First-principles data

When HfGa2 in I4_1/amd is calculated with r²SCAN, the small-sphere absorption in water over the 400–700 nm range is 10 μm²/μm³ and the small-sphere absorption in water over the 700–1350 nm range is 4.9 μm²/μm³.
When Co8FeS8 in Fm-3m is calculated with r²SCAN, the small-sphere absorption in water over the 400–700 nm range is 11 μm²/μm³ and the small-sphere absorption in water over the 700–1350 nm range is 4.3 μm²/μm³.
When Sc5InGa4 in P4/mmm is calculated with r²SCAN, the small-sphere absorption in water over the 400–700 nm range is 14 μm²/μm³ and the small-sphere absorption in water over the 700–1350 nm range is 3.9 μm²/μm³.
We ran r²SCAN on PdPtGe4 in Pnc2 and found that its small-sphere absorption in water over the 400–700 nm range is 11 μm²/μm³ and its small-sphere absorption in water over the 700–1350 nm range is 3.8 μm²/μm³.
When VRh2Pt in Amm2 is calculated with r²SCAN, the small-sphere absorption in water over the 400–700 nm range is 5.8 μm²/μm³ and the small-sphere absorption in water over the 700–1350 nm range is 2.1 μm²/μm³.
When Ni2CuB in C2/m is calculated with r²SCAN, the small-sphere absorption in water over the 400–700 nm range is 22 μm²/μm³ and the small-sphere absorption in water over the 700–1350 nm range is 4.5 μm²/μm³.
We ran r²SCAN on La3IrAl3Sn2 in P-62m and found that its small-sphere absorption in water over the 400–700 nm range is 11 μm²/μm³ and its small-sphere absorption in water over the 700–1350 nm range is 3.7 μm²/μm³.
When TiRuRh6 in P4/mmm is calculated with r²SCAN, the small-sphere absorption in water over the 400–700 nm range is 6.7 μm²/μm³ and the small-sphere absorption in water over the 700–1350 nm range is 2.3 μm²/μm³.